DFT results

formula	symmetry	functional	photovoltaic efficiency limit for an absorber thickness of 50 nm [%]	calculated blueshift of the optical absorption onset from the electronic band gap [eV]
trigonal Mg3Nb6O11	No. 164	an independent-particle absorption spectrum (r2SCAN, shifted to HSE06's gap)	7.1	0.49